MACE-MPA-0 (machine-learned potential) run on wurtzite BP (space group No. 186) finished: unit-cell volume (4 atoms) = 47.14 Å³
SevenNet-l3i5 (machine-learned potential) run on PtTiN2 (space group No. 166) (remark: doubtful: it relaxed to a cell whose proportions differ from the given one's by over 8%) finished: unit-cell volume (hexagonal axes) = 127.8 Å³, number of formula units Z = 3, volume per atom = 10.65 Å³
r2SCAN+rVV10 run on Cs2ThO3 (space group No. 63) finished: unit-cell volume (Z = 4) = 593.3 Å³, volume per atom = 24.72 Å³
GGA-PBEsol run on ErCoAuB2 (space group I-4m2) finished: unit-cell volume = 121.7 Å³, number of atoms in the cell = 10
GGA-PBEsol run on SrCoCuGe2 (space group No. 119) finished: unit-cell volume (10 atoms) = 176.2 Å³
r2SCAN+rVV10 run on SbAsSe3 (space group No. 14) finished: unit-cell volume (20 atoms) = 551.6 Å³
SevenNet-l3i5 (machine-learned potential) run on L11 PtCo finished: unit-cell volume (hexagonal axes, Z = 3) = 82.10 Å³
r²SCAN run on BaTiPdAs2 (space group No. 119) finished: unit-cell volume = 230.5 Å³, number of atoms in the cell = 10
DFT-LDA run on CdV2Te4 (space group No. 12) finished: unit-cell volume = 348.3 Å³, number of formula units Z = 2
DFT-LDA run on SrI2 (space group No. 166) finished: unit-cell volume (hexagonal axes, Z = 3) = 379.2 Å³
GGA-PBE run on Si2GeP4 (space group P21/m) finished: unit-cell volume = 315.5 Å³, number of atoms in the cell = 14
r²SCAN run on AgInTe2 (space group No. 115) finished: unit-cell volume (4 atoms) = 136.0 Å³, volume per atom = 34.00 Å³
r²SCAN run on Ge5Te6 (space group No. 15) finished: unit-cell volume (44 atoms) = 1404 Å³, volume per atom = 31.90 Å³
HSE run on W3Fe5 (space group No. 123) finished: unit-cell volume (Z = 1) = 107.9 Å³
r2SCAN+rVV10 run on InTaS2 (space group No. 194) finished: unit-cell volume = 160.6 Å³, number of formula units Z = 2
rev-vdW-DF2 run on CsTa3Te3 (space group No. 176) finished: unit-cell volume = 425.9 Å³, number of formula units Z = 2
r2SCAN+rVV10 run on NaGaTe2 (space group I4/mcm) finished: unit-cell volume = 453.3 Å³, number of formula units Z = 4
PET-MAD-S 1.6 (machine-learned potential) run on Ti3W3Au2 (space group R32) finished: unit-cell volume (hexagonal axes, Z = 3) = 386.5 Å³
r2SCAN+rVV10 run on Li3Zn4In2AlS10 (space group No. 1) finished: unit-cell volume = 409.8 Å³, number of atoms in the cell = 20, volume per atom = 20.49 Å³
r²SCAN run on CaRh2B2 (space group No. 139) finished: unit-cell volume = 146.3 Å³, number of formula units Z = 2
r²SCAN run on Hf3NiH4 (space group P4/mmm) finished: unit-cell volume = 84.00 Å³, number of atoms in the cell = 8, volume per atom = 10.50 Å³
GGA-PBE run on LiAuGe (space group No. 216) finished: unit-cell volume (Z = 4) = 225.1 Å³, volume per atom = 18.76 Å³
r²SCAN run on RbBe2(BO3)F2 (space group No. 155) finished: unit-cell volume (hexagonal axes) = 337.5 Å³, number of formula units Z = 3
r²SCAN run on HfIr2Si2 (space group No. 139) finished: unit-cell volume = 153.1 Å³, number of formula units Z = 2